First-principles data

Formula	Symmetry	Functional	net spin moment [μB per atom]
MgNi5	Cmmm, no. 65	DFT (r2SCAN)	0.5
UFeS3	Cmcm, no. 63	BEEF-vdW	0.4
FeAuSb6	C2/m, no. 12	r²SCAN+rVV10	0.1
MgFe2Pd9	I4/mmm	DFT (PBEsol)	0.7